DFT results

a thermal average over PBEsol's bands (fitted to HSE06's) gives Ga2MgN4Sn in I-42m a HSE06 conductivity effective mass of electrons of 0.192 m0.

a thermal average over PBEsol's bands (fitted to HSE06's) gives AgO2Rb in Cmcm a HSE06 conductivity effective mass of electrons of 1.637 m0.